r2SCAN+U run on CoFe4AlO8 in R3m finished: unit cell volume (hexagonal axes) = 442.7 Å³, number of atoms in the cell = 42
HSE06 run on tetragonal ScTiZn₄Al₂ in P4/mmm finished: unit cell volume = 127.8 Å³, number of atoms in the cell = 8
PBE run on orthorhombic CaZn₂Se₃ in Cmc2₁ finished: unit cell volume (Z = 4) = 646.8 Å³
r2SCAN run on orthorhombic TmNiC₂ in Amm2 finished: unit cell volume = 92.56 Å³, number of formula units Z = 2
PBE+D3(BJ) run on hexagonal FeTaP₂Br₂ in P-6m2 finished: unit cell volume (6 atoms) = 108.4 Å³
PET-OMAD-S (machine-learned potential) run on orthorhombic TiPdGe₂ in Pmn2₁ finished: unit cell volume = 124.8 Å³, number of atoms in the cell = 8
r2SCAN run on orthorhombic NbMoN₃ in Cmcm finished: unit cell volume = 203.0 Å³, number of formula units Z = 4
r2SCAN run on monoclinic Al₅Sb₃Te₃ in Cm finished: unit cell volume = 676.3 Å³, number of atoms in the cell = 22
PET-OMat-S (machine-learned potential) run on tetragonal AgCuAl₄ in P4/mmm finished: unit cell volume = 107.3 Å³, number of formula units Z = 1
HSE06+D3 run on tetragonal TlAlSe₂ in I4/mcm finished: unit cell volume = 394.6 Å³, number of atoms in the cell = 16
CHGNet 0.3.0 (machine-learned potential) run on cubic perovskite lead metastannate in Pm-3m finished: unit cell volume (5 atoms) = 70.27 Å³
r2SCAN run on rhombohedral Ca₂Cu₂Zn₁₅ in R-3m finished: unit cell volume (hexagonal axes) = 883.5 Å³, number of formula units Z = 3
PBEsol run on triclinic Li₄Sn₂Se₃STe₂ in P1 (remark: doubtful) finished: unit cell volume = 318.8 Å³, number of formula units Z = 1, volume per atom = 26.57 Å³
PBEsol run on orthorhombic Ba₂Sr₂PBr₅ in Immm (remark: doubtful: two programs disagree under PBEsol) finished: unit cell volume = 700.5 Å³, number of atoms in the cell = 20, volume per atom = 35.02 Å³
WC run on monoclinic Ag₂PbO₂ (silver plumbite) in C2/c (remark: doubtful: it relaxed to a cell whose proportions differ from the given one's by over 8%) finished: unit cell volume = 342.0 Å³, number of formula units Z = 4
PET-OMat-S (machine-learned potential) run on trigonal Y₂Ni₄In₃ in P-3m1 finished: unit cell volume (Z = 1) = 163.3 Å³, volume per atom = 18.14 Å³